Simulation summary

TiP-type ZrAs (P6_3/mmc) was studied in r2SCAN meta-GGA, where its states at the Fermi level per eV per atom of its element (Zr 4d) equals 0.60, its states at the Fermi level per eV per atom of its element (As 4s) equals 0.003 and its states at the Fermi level per eV per atom of its element (As 4p) equals 0.049.
Within r2SCAN meta-GGA, BaRh3B2 (barium rhodium boride) (P6/mmm) is found to have a states at the Fermi level per eV per atom of its element (Ba 5d) of 0.18, a states at the Fermi level per eV per atom of its element (Rh 4d) of 0.29 and a states at the Fermi level per eV per atom of its element (B 2p) of 0.23.
Sr2PdGaN (strontium palladium gallium nitride) (P2_1/m) was studied in r2SCAN meta-GGA, where its states at the Fermi level per eV per atom of its element (Sr 4d) equals 0.26, its states at the Fermi level per eV per atom of its element (Pd 4d) equals 0.092, its states at the Fermi level per eV per atom of its element (Ga 4s) equals 0.064, its states at the Fermi level per eV per atom of its element (Ga 4p) equals 0.36 and its states at the Fermi level per eV per atom of its element (N 2p) equals 0.16.
Within r2SCAN meta-GGA, TiIr2Cu (P4/mmm) is found to have a states at the Fermi level per eV per atom of its element (Ti 3d) of 0.27, a states at the Fermi level per eV per atom of its element (Ir 5d) of 1.06 and a states at the Fermi level per eV per atom of its element (Cu 3d) of 0.44.
Within r2SCAN+rVV10, La6GeAs2Te3 (C2/m) is found to have a states at the Fermi level per eV per atom of its element (La 5d) of 0.59, a states at the Fermi level per eV per atom of its element (La 4f) of 0.079, a states at the Fermi level per eV per atom of its element (Ge 4s) of 0.002, a states at the Fermi level per eV per atom of its element (Ge 4p) of 0.12, a states at the Fermi level per eV per atom of its element (As 4s) of 0.002 and a states at the Fermi level per eV per atom of its element (As 4p) of 0.058.
Sr2Ag6Zn3 intermetallic (R-3c) was studied in r2SCAN meta-GGA, where its states at the Fermi level per eV per atom of its element (Sr 4d) equals 0.62, its states at the Fermi level per eV per atom of its element (Ag 4d) equals 0.037 and its states at the Fermi level per eV per atom of its element (Zn 3d) equals 0.007.
SrRuIn4 intermetallic (Cmcm) was studied in r2SCAN meta-GGA, where its states at the Fermi level per eV per atom of its element (Sr 4d) equals 0.61, its states at the Fermi level per eV per atom of its element (Ru 4d) equals 1.28, its states at the Fermi level per eV per atom of its element (In 5s) equals 0.053 and its states at the Fermi level per eV per atom of its element (In 5p) equals 0.46.
Within r2SCAN meta-GGA, L10 FePd (P4/mmm) is found to have a states at the Fermi level per eV per atom of its element (Fe 3d) of 0.79 and a states at the Fermi level per eV per atom of its element (Pd 4d) of 0.17.
InSn2Bi intermetallic (P4/mmm) was studied in r2SCAN+rVV10, where its states at the Fermi level per eV per atom of its element (In 5s) equals 0.14, its states at the Fermi level per eV per atom of its element (In 5p) equals 0.32, its states at the Fermi level per eV per atom of its element (Sn 5s) equals 0.077, its states at the Fermi level per eV per atom of its element (Sn 5p) equals 0.46, its states at the Fermi level per eV per atom of its element (Bi 6s) equals 0.031 and its states at the Fermi level per eV per atom of its element (Bi 6p) equals 0.52.
Within r2SCAN meta-GGA, SrCa12Zn6 intermetallic (Im-3) is found to have a states at the Fermi level per eV per atom of its element (Sr 4d) of 1.09, a states at the Fermi level per eV per atom of its element (Ca 3d) of 0.65 and a states at the Fermi level per eV per atom of its element (Zn 3d) of 0.005.
V2B3 (vanadium boride) (Cmcm) was studied in r2SCAN meta-GGA, where its states at the Fermi level per eV per atom of its element (V 3d) equals 0.88 and its states at the Fermi level per eV per atom of its element (B 2p) equals 0.051.
Within r2SCAN meta-GGA, LaSc3Al8 intermetallic (R3m) is found to have a states at the Fermi level per eV per atom of its element (La 5d) of 0.90, a states at the Fermi level per eV per atom of its element (La 4f) of 0.073, a states at the Fermi level per eV per atom of its element (Sc 3d) of 1.03 and a states at the Fermi level per eV per atom of its element (Al 3p) of 0.27.